DFT results

Ba2CuAu3Ga4 (space group P-4m2, #115) was studied in DFT (r2SCAN), where its formation energy per atom equals -0.54 eV per atom.